Calculated properties

cubic AgHf4S8 (F-43m) | r2SCAN | shortest Ag–S bond length: 2.46 Å | shortest Hf–S bond length: 2.54 Å
tetragonal Sr2ZnN2 (I4/mmm) | HSE06+SOC | intrinsic S at 900 K: -347 μV/K
triclinic Cd2Hg3Zn2Te7 (P1), lithium incorporated on the mercury sublattice (site 3 of 3), 1-in-6 replacement | r2SCAN | substitution energy: -0.94 eV
monoclinic Cs2I4O11 (P21/c), barium incorporated on the cesium sublattice, 4e (0.12, 0.25, 0.06) | r2SCAN with HSE06 band edges | zero-phonon line for hole capture in charge state -1: 2.45 eV | lattice reorganization energy λ (h⁺ capture, initial q = -1): 1.14 eV | mean energy of the phonons coupled to hole capture by a centre of charge -1: 40 meV | classical activation barrier to radiationless hole capture at a centre of charge -1: 0.37 eV | luminescence band maximum for radiative capture of a hole by the defect with charge -1: 1.31 eV | FWHM at 300 K of the luminescence from hole capture by a centre of charge -1: 0.63 eV
orthorhombic La3In4 (Cmcm) | r2SCAN | mean Bader effective charge QB of La: 1.31 e | mean Bader effective charge QB of In: -0.98 e
calcium titanate (010) (Pnma)/gallium nitride (11-20) (P63mc) interface | r2SCAN+rVV10 | separation work: 2.42 J m⁻² | shortest interfacial contact distance: 1.93 Å | interfacial dipole: -0.18 eV
tetragonal Zr4CrZn3 (P4/mmm) | r2SCAN (remark: metallic, and in good metals electrons carry most of the heat) | B/G: 2.25 | longitudinal elastic wave velocity (vl): 4.97 km/s | shear wave velocity: 2.62 km/s | average sound velocity: 2.93 km/s | Debye temperature: 331 K | minimum lattice thermal conductivity: 0.82 W/m·K
tetragonal NdMnPO(102) (P4/nmm), terminated by MnO over P | r2SCAN (remark: 4f levels left out) | occupied surface-state level above the bulk VBM: 0.20 eV | isotropic surface stress f (tensile positive): 1.4 N/m
tetragonal ScIrZn2 (I4/mmm) | vdW-DF3-opt1 | near-Fermi-level density of states (DOS, window half-width ≈ 0.2 eV): 0.346 states/eV per atom | average Fermi velocity: 6.659 10⁵ m/s
monoclinic La6As5Se(10-1) (C2/m), terminated by La6As5Se over La6As5Se | r2SCAN+rVV10 | isotropic surface stress f (tensile positive): 1.1 N/m
SnGe2O6 (C2/c) | r2SCAN shifted to the HSE06 gap | index of refraction for b-polarized light (589 nm): 1.78 | n(589 nm) nearly ⊥ ab: 1.78 | index of refraction at 4° to the a-axis for a wavelength of 589 nm: 1.80
orthorhombic Ag3VF8 (C222) | r2SCAN | net magnetization: 0.00 μ_B/atom
IrCo2NiGa4 (R-3m), (10-10) surface, 3.6 Å film | PBEsol+DMFT | highest long-lived on-site d-electron moment in the paramagnetic (PM) phase: 1.132 Bohr magnetons | maximum instantaneous local moment of a d shell: 1.652 Bohr magnetons | m*/m_band: 2.977
rhombohedral AgCu8Se6 (R-3), neutral copper monovacancy (7-fold site), periodic cell with 30 atoms | r2SCAN | mean radial displacement of the defect's first coordination shell (positive outward): -0.229 Å | maximum host-atom displacement: 0.537 Å
orthorhombic Rb5SiAs3 (Pnma) | HSE06 | calculated E_gap: 1.23 eV
Pd3In7 (Im-3m), Sb substituting for Pd, 1 in 12 | r2SCAN+D3(BJ)-ATM+SOC | near-Fermi-level density of states (DOS, window half-width ≈ 0.4 eV): 0.277 states/eV per atom
rhombohedral Ba2La2NiTe2O12(10-17) (R-3), terminated by O over O, half a plane of Ni, BaLa, TeO, O and O, from the bulk band edges | r2SCAN+U | surface EA: 2.31 eV
trigonal ZnCoPuO6 (P-31c) | r2SCAN+U | ΔE_hull: 213 meV atom⁻¹ | ρ: 7.82 g/cm³
tetragonal Cs4HSeBr (I4mm) | r2SCAN+rVV10 | shortest Cs–H bond length: 2.82 Å | shortest Cs–Se bond length: 3.49 Å | shortest Cs–Br bond length: 3.62 Å
orthorhombic Lu4Ni13C4 (Cmmm) | r2SCAN | n(Lu 5d) per atom summed over filled states: 2.2 | Lu 5d-band center vs. EF (occupied states): -3.02 eV | n(Lu 4f) per atom summed over filled states: 14 | Lu 4f-band center vs. EF (occupied states): -4.70 eV | n(Ni 3d) per atom summed over filled states: 8.8 | Ni 3d-band center vs. EF (occupied states): -2.20 eV
rhombohedral Rb2Np3ZrO12 (R-3m) | r2SCAN shifted to the HSE06 gap | RI (long-wavelength limit): 1.99 | high-frequency relative permittivity: 3.98 | n at 589 nm: 2.06 | birefringence Δn at long wavelengths: 0.007 | birefringence at a wavelength of 589 nm: 0.020 | Abbe coefficient: 21
3R graphite (carbon), temp. 300 K | r2SCAN+rVV10 | cubic anharmonic force as a percentage of the harmonic force at classical thermal displacements: 8 | percent of lattice heat conduction due to interband phonon tunneling: 0.00
interface between thallium and silicon(110) | r2SCAN with HSE06 band edges | electron injection barrier: 0.71 eV | hole injection barrier: 0.41 eV
trigonal Rh2Al3(0001) (P-3m1), 10.2-Å-thick slab | HISS | E_vac − EF: 4.51 eV
orthorhombic La2ScTaO7 (Imma) | r2SCAN | effective LO phonon energy ħω_LO: 69 meV
tetragonal LuNiGa5 (P4/mmm), +4.5% biaxial (001) strain at constant perpendicular cell length | r2SCAN+SOC | near-Fermi-level density of states (DOS, window half-width ≈ 0.2 eV): 0.375 states/eV per atom | strain energy per atom: 39.70 meV atom⁻¹ | direction-averaged in-plane stress σip (positive for tension): 7.693 GPa
cubic CaPd3Ti4O12 (Im-3), hole carriers | r2SCAN+SOC (remark: The undoped crystal's own electrons and holes change the coefficient by 10 μV/K or more up to 10¹⁹ per cm³ at 600 K and up to 10²⁰ at 900 K, and the second set's often at heavier doping and lower temperature too. Those values, of which some even have their sign reversed, hang on the gap, and on giving electrons and holes the same relaxation time. r2SCAN usually makes a gap too narrow. HSE06 gives these bands a gap of 2.12 eV; The holes are so heavy that they may hop rather than move in bands, which the calculation assumes) | thermoelectric power at 600 K and a carrier density of 1e+18 cm⁻³: 1 μV/K | thermoelectric power at 600 K and a carrier density of 1e+19 cm⁻³: 613 μV/K | thermoelectric power at 600 K and a carrier density of 1e+20 cm⁻³: 438 μV/K | thermoelectric power at 600 K and a carrier density of 1e+21 cm⁻³: 242 μV/K
Y3Sc2Sn3 (P63/mcm) | r2SCAN | elastic shear modulus: 51.5 GPa | E: 124 GPa | Poisson coefficient: 0.21 | ρ: 5.63 g/cm³ | K: 70.0 GPa | universal anisotropic index: 0.11
rhombohedral ordered In0.2Al0.8P0.2As0.8 (R3m), (0001) biaxial strain, ε = +1% | r2SCAN | mean atomic volume: 23.8 Å³ per atom
rock-salt germanium telluride | revPBE | cell length a: 6.056 Å; vs lab value: a = 6.01 Å (rocksalt)
monoclinic MgV2Pd8 (C2/m) | r2SCAN | net magnetization: 0.00 μ_B/atom
cubic titanium orthosilicate (F-43m), indium incorporated on the titanium sublattice | r2SCAN, against HSE06's band edges | acceptor energy level EA measured from the top of the valence band: 2.10 eV | ionization energy of the deepest defect level, measured from the nearer band edge: 2.10 eV